Calculated properties

formula	space group	case	theory	result	experimental value
B3 beryllium telluride	-	(001)-plane biaxial strain: -0.8%	PBEsol	G_Hill 41.81 GPa; Hill Young's modulus EH 102.9 GPa; elastic strain energy 1.123 meV atom⁻¹; direction-averaged in-plane stress σip (positive for tension) -0.897 GPa; Voigt-Reuss-Hill Poisson ratio ν_VRH 0.230	-
NbReO4Cl4	Cm	-	r²SCAN+rVV10	E_exfol 11.7 meV Å⁻²; electron affinity (EA) of the free-standing layer 6.16 eV	-
Y2Mn6O9	C2/m	double counting: following, kelvin: 600	PBEsol+DMFT at 600 K, paramagnetic	paramagnetic DFT+DMFT gap 3.4 eV; largest long-lived local moment along one axis in paramagnetic DMFT 4.9 μ_B; largest single-axis instantaneous local moment from dynamical mean-field theory 4.87 μ_B	-
CaTl2In	P4/mmm	wavelength: 633, thickness: 10	PBEsol, from the optical spectrum	plasma frequency of the conduction electrons 7.66 eV	-
LiTe2	I4/mmm	-	r²SCAN+rVV10	calculated density 5.14 g/cc; E_hull (compound itself excluded from the hull) 116 meV atom⁻¹; cohesive energy Ec 2.68 eV/atom; density of states at the Fermi level 0.32 per eV per atom	-
La3Cd2Hg	P-3m1	-	r2SCAN	mean density of states in a window of roughly ±0.4 eV centred on EF 1.060 states/eV per atom; energy relative to the composition-weighted average of LaCd and LaHg in their Pm-3m forms 1.742 meV atom⁻¹	-
wurtzite zinc sulfide	-	-	PBEsol	unit-cell edge length a 3.779 Å; unit cell dimension c 6.202 Å; calculated density 4.220 g/cc; average nearest-neighbour interatomic distance 2.317 Å; shortest S–neighbor distance in the first coordination shell 2.317 Å; maximum distance from S to its first-shell neighbors 2.321 Å	a = 3.811, c = 6.234 Å (wurtzite, artificial material, X-ray diffraction), density = 4.09 g/cm³ (wurtzite 2H, X-ray density)
RbMoRe2As3	Pm	-	HSE06	calculated band gap 0.56 eV	-